| Formula | Theory | Calculated lower sheet's gap [eV] | Calculated upper sheet's gap [eV] |
|---|---|---|---|
| vertical PtSeTe/WSe2 heterostructure of monolayers | HSE06 with r²SCAN's spin-orbit shift | 1.72 | 1.13 |